Calculated properties

Within r2SCAN+rVV10, Fm-3m Pt(111) on Fd-3m MgAl2O4(111), fit 3 (remark: this method failed a lab check: work of separation) is found to have a work of separation of 2.42 J/m2.
LaZnTl (P63/mmc) was studied in DFT-r2SCAN, where its volume-specific absorption cross-section σ_abs/V of a small sphere in H₂O (400–700 nm) equals 19 μm²/μm³ and its volume-specific absorption cross-section σ_abs/V of a small sphere in H₂O (700–1350 nm) equals 5.7 μm²/μm³.
Li5MnO4 (P-1) was studied in r2SCAN+U, where its electron DOS effective mass equals 4.2 m0, its effective density of states for electrons at room temperature equals 2.1e+20 cm⁻³, its energy separation to the next conduction band of the same spin equals 1.30 eV, its mh* equals 4.3 m0, its density of states effective mass of holes equals 8.4 m0 and its effective DOS Nv (T = 300 K) equals 6.1e+20 cm⁻³.
Sr3YCoO6 (R-3c) was studied in r2SCAN+U, where its compression modulus equals 122 GPa.
Within DD-RSH-CAM, the Zn_{C} defect in 4H-carborundum (P63mc) (site 2b at 1/3 2/3 0.44) (remark: further charges may be stable) is found to have a spectral width of the emission at room temperature (h⁺ capture, initial q = 0) of 0.39 eV.
Within DFT-r2SCAN, orthorhombic ruthenium diboride is found to have a crystal density of 7.57 g cm⁻³, an energy relative to competing phases of -14 meV/atom, a cohesive energy Ec of 6.52 eV per atom and a N(EF) of 0.18 per eV per atom. As measured, RuB2 (Pmmn) has a density of 7.567 g/cm³ (X-ray).
Ta12MoO33 (C2) was studied in DFT-r2SCAN, where its pressure coefficient of the band gap dE_g/dP equals -6.7 meV/GPa, its calculated V(dE_g/dV) equals 1.28 eV, its calculated rate of change of the minimum vertical gap with the natural logarithm of volume equals -0.91 eV and its hydrostatic bulk modulus equals 189 GPa.
Within DFT-r2SCAN, hexagonal perovskite Ba3MgSb2O9 is found to have an electron DOS effective mass of 0.42 m0, an effective density of states for electrons at room temperature of 6.8e+18 cm⁻³, an energy offset of the second conduction band from the first of 0.70 eV, a mh* of 2.2 m0, a density of states effective mass of holes of 2.0 m0 and an effective DOS Nv (T = 300 K) of 7.3e+19 cm⁻³.